DFT results

At the EAM (force field) level, CoPt3Ni3 (Imm2) shows a unit cell volume (Z = 2) of 174.6 Å³.

At the PET-MAD-S 1.6 (machine-learned potential) level, Mg2Sc2Cu3 (No. 166) shows a volume of the unit cell (hexagonal axes, Z = 3) of 376.8 Å³.

At the r²SCAN level, Ca2NiCuH6 (No. 225) shows a volume of the conventional unit cell of 356.8 Å³ and a number of formula units Z of 4.

At the GGA-PBE level, Pb3S2Se (No. 164) shows a cell volume of 171.3 Å³ and a number of atoms in the cell of 6.

At the GGA-PBE level, HfSe2 (No. 122) shows a volume of the unit cell (12 atoms) of 428.5 Å³.

According to r²SCAN, Cu2ZnSnO4 (P1) has a volume of the unit cell (Z = 3) of 300.3 Å³ and a volume per atom of 12.51 Å³.

According to r²SCAN+rVV10, Sc2NiAg (No. 123) has a volume of the unit cell of 70.10 Å³ and a number of atoms in the cell of 4.

According to r²SCAN+D3(BJ), B2S3 (Cmc21) has a unit cell volume (20 atoms) of 282.3 Å³.

At the r²SCANh level, Ag8AsP7N16 (No. 81) shows a conventional cell volume of 357.4 Å³ and a number of formula units Z of 1.

According to HSE06+D3(BJ), NbPtMo2Se8 (No. 25) has a unit cell volume (Z = 1) of 230.7 Å³ and a volume per atom of 19.22 Å³.

At the GGA-PBEsol level, MoSi2-type Hf2Cu shows a unit cell volume of 108.1 Å³ and a number of formula units Z of 2.

According to r²SCAN+rVV10, Re2Sn2S7Se (No. 156) has a unit cell volume (12 atoms) of 259.1 Å³.

At the GGA-PBEsol level, K2VNbO6 (Fm-3m) shows a unit-cell volume of 468.5 Å³ and a number of formula units Z of 4.

According to SevenNet-l3i5+D3(BJ) (machine-learned potential), SrCaMg4Al4N8 (No. 1) has a unit cell volume of 217.7 Å³, a number of atoms in the cell of 18 and a volume per atom of 12.10 Å³.

At the GGA-PBEsol level, Li2ThPbSe4 (No. 10) shows a unit-cell volume of 195.6 Å³, a number of atoms in the cell of 8 and a volume per atom of 24.45 Å³.

At the r²SCAN level, CoNi8Cu6 (P-3m1) shows a conventional cell volume (15 atoms) of 163.0 Å³.